First-principles data

Compound, Space group, Theory, Result
tetragonal FePtPdMn, I-4m2, PET-OMat-S (machine-learned potential), unit cell volume 115.1 Å³; number of atoms in the cell 8
AlB2P3, I-4m2, PBEsol, cell volume V 170.2 Å³; number of atoms in the cell 12
tetragonal NaBiF2I2, P4mm, PBE, unit cell volume (Z = 1) 162.9 Å³
cubic IrPt3, Pm-3m, r2SCAN+D3(BJ), volume of the conventional unit cell (4 atoms) 59.26 Å³; volume per atom 14.82 Å³
15R-SiC, R3m, PET-OMAD-S (machine-learned potential), "volume of the unit cell (hexagonal axes, 30 atoms) 310.5 Å³"
orthorhombic Pd4Sn, Cmmm, r2SCAN, volume of the conventional unit cell (Z = 2) 173.9 Å³
monoclinic LuTaO4, P2_1, HSE06, unit-cell volume (12 atoms) 134.6 Å³
ZrTi4Pt, Cmmm, r2SCAN, volume of the unit cell 210.3 Å³; number of formula units Z 2
trigonal MoSeS, P-3m1, r2SCAN+D4, unit cell volume (Z = 2) 116.7 Å³
tetragonal Cd2Be3Se5, I-4m2, MACE-MPA-0 (machine-learned potential), cell volume (Z = 2) 437.3 Å³
trigonal KSrBiI6, P312, r2SCAN, unit cell volume (9 atoms) 440.1 Å³
orthorhombic In2Ga3P2As3, Imm2, LDA, conventional cell volume 464.5 Å³; number of formula units Z 2; volume per atom 23.23 Å³